In0.4375Ga0.5625As0.25P0.75–InGaAs (In content 31.25%) heterointerface grown on InP(001) / HSE06 + spin-orbit coupling / E_c(In0.3125Ga0.6875As) - E_c(In0.4375Ga0.5625As0.25P0.75): -0.357 eV / E_v(In0.4375Ga0.5625As0.25P0.75) - E_v(In0.3125Ga0.6875As): -0.217 eV / theoretical band gap of In0.4375Ga0.5625As0.25P0.75: 1.162 eV / theoretical band gap of In0.3125Ga0.6875As: 0.589 eV
In0.375Ga0.625P0.125Sb0.875–InAs0.25P0.5625Sb0.1875 heterointerface grown on GaSb(001) / HSE06 + spin-orbit coupling / E_c(InAs0.25P0.5625Sb0.1875) - E_c(In0.375Ga0.625P0.125Sb0.875): -0.434 eV / E_v(In0.375Ga0.625P0.125Sb0.875) - E_v(InAs0.25P0.5625Sb0.1875): 0.561 eV / theoretical band gap of In0.375Ga0.625P0.125Sb0.875: 0.394 eV / theoretical band gap of InAs0.25P0.5625Sb0.1875: 0.521 eV
InGaAs (In content 12.5%)–GaAsP (P content 37.5%) heterointerface grown on GaAs(001) / HSE06 + spin-orbit coupling / E_c(GaAs0.625P0.375) - E_c(In0.125Ga0.875As): 0.347 eV / E_v(In0.125Ga0.875As) - E_v(GaAs0.625P0.375): 0.169 eV / theoretical band gap of In0.125Ga0.875As: 1.089 eV / theoretical band gap of GaAs0.625P0.375: 1.605 eV
Zn0.5Mg0.5S0.1875Se0.8125–ZnSe heterointerface grown on ZnSe(001) / HSE06 + spin-orbit coupling / E_c(ZnSe) - E_c(Zn0.5Mg0.5S0.1875Se0.8125): -0.182 eV / E_v(Zn0.5Mg0.5S0.1875Se0.8125) - E_v(ZnSe): -0.475 eV / theoretical band gap of Zn0.5Mg0.5S0.1875Se0.8125: 2.98 eV / theoretical band gap of ZnSe: 2.32 eV
ZnSTe (Te content 12.5%)–ZnCdS (Zn content 75%) heterointerface grown on ZnSe(001) / HSE06 + spin-orbit coupling / E_c(Zn0.75Cd0.25S) - E_c(ZnS0.875Te0.125): -0.220 eV / E_v(ZnS0.875Te0.125) - E_v(Zn0.75Cd0.25S): 0.516 eV / theoretical band gap of ZnS0.875Te0.125: 2.437 eV / theoretical band gap of Zn0.75Cd0.25S: 2.732 eV
GaAsP (P content 81.25%)–AlP heterointerface grown on GaP(001) / HSE06 + spin-orbit coupling / E_c(AlP) - E_c(GaAs0.1875P0.8125): -0.592 eV / E_v(GaAs0.1875P0.8125) - E_v(AlP): 0.754 eV / theoretical band gap of GaAs0.1875P0.8125: 2.042 eV / theoretical band gap of AlP: 2.204 eV
Hg0.1875Cd0.8125S0.875Se0.125–Hg0.6875Zn0.3125S0.4375Se0.5625 heterointerface grown on InP(001) / HSE06 + spin-orbit coupling / E_c(Hg0.6875Zn0.3125S0.4375Se0.5625) - E_c(Hg0.1875Cd0.8125S0.875Se0.125): -0.457 eV / E_v(Hg0.1875Cd0.8125S0.875Se0.125) - E_v(Hg0.6875Zn0.3125S0.4375Se0.5625): -0.491 eV / theoretical band gap of Hg0.1875Cd0.8125S0.875Se0.125: 1.612 eV / theoretical band gap of Hg0.6875Zn0.3125S0.4375Se0.5625: 0.664 eV
InAs–InAsSb (Sb content 18.75%) heterointerface grown on InAs0.8125Sb0.1875(001) / HSE06 + spin-orbit coupling / E_c(InAs0.8125Sb0.1875) - E_c(InAs): 0.0583 eV / E_v(InAs) - E_v(InAs0.8125Sb0.1875): -0.118 eV / theoretical band gap of InAs: 0.169 eV / theoretical band gap of InAs0.8125Sb0.1875: 0.109 eV
ZnO–MgZnO (Mg content 18.75%) heterointerface grown on Cd0.25Zn0.75O(0001) / HSE06 + spin-orbit coupling / E_c(Mg0.1875Zn0.8125O) - E_c(ZnO): 0.258 eV / theoretical band gap of ZnO: 2.47 eV / theoretical band gap of Mg0.1875Zn0.8125O: 2.87 eV
Hg0.5625Mg0.4375Se0.125Te0.875–CdTe heterointerface grown on CdTe(001) / HSE06 + spin-orbit coupling / E_c(CdTe) - E_c(Hg0.5625Mg0.4375Se0.125Te0.875): 0.388 eV / E_v(Hg0.5625Mg0.4375Se0.125Te0.875) - E_v(CdTe): 0.020 eV / theoretical band gap of Hg0.5625Mg0.4375Se0.125Te0.875: 0.858 eV / theoretical band gap of CdTe: 1.266 eV
InAlAs (In content 6.25%)–InPSb (Sb content 31.25%) heterointerface grown on InP(001) / HSE06 + spin-orbit coupling / E_c(InP0.6875Sb0.3125) - E_c(In0.0625Al0.9375As): -0.410 eV / theoretical band gap of In0.0625Al0.9375As: 1.660 eV
ZnS0.1875Se0.75Te0.0625/Zn0.375Cd0.625S0.9375Se0.0625 on GaAs(001) / HSE06 + spin-orbit coupling / E_c(Zn0.375Cd0.625S0.9375Se0.0625) - E_c(ZnS0.1875Se0.75Te0.0625): -0.538 eV / E_v(ZnS0.1875Se0.75Te0.0625) - E_v(Zn0.375Cd0.625S0.9375Se0.0625): 0.626 eV / theoretical band gap of ZnS0.1875Se0.75Te0.0625: 2.263 eV / theoretical band gap of Zn0.375Cd0.625S0.9375Se0.0625: 2.351 eV
KTaO3–SrSnO3 heterointerface grown on KTaO3(001) / a dielectric-dependent hybrid + spin-orbit coupling (remark: this method failed a lab check: barrier for electrons) / E_c(SrSnO3) - E_c(KTaO3): 0.322 eV
AlSb–ZnCdTe (Zn content 93.75%) heterointerface grown on AlSb(110) / HSE06 + spin-orbit coupling (remark: this method failed a lab check: barrier for electrons) / E_c(Zn0.9375Cd0.0625Te) - E_c(AlSb): -0.107 eV
β-In0.5Ga1.5O3/β-Al0.5In0.25Ga1.25O3 on β-In0.5Ga1.5O3(010) / a dielectric-dependent hybrid + spin-orbit coupling / E_c(β-Al0.5In0.25Ga1.25O3) - E_c(β-In0.5Ga1.5O3): 0.578 eV / theoretical band gap of β-In0.5Ga1.5O3: 4.401 eV / theoretical band gap of β-Al0.5In0.25Ga1.25O3: 4.921 eV
ZnSe/Cd0.125Mg0.875S on ZnSe(001) / HSE06 + spin-orbit coupling / E_c(Cd0.125Mg0.875S) - E_c(ZnSe): 0.315 eV / E_v(ZnSe) - E_v(Cd0.125Mg0.875S): 1.411 eV / theoretical band gap of ZnSe: 2.323 eV / theoretical band gap of Cd0.125Mg0.875S: 4.050 eV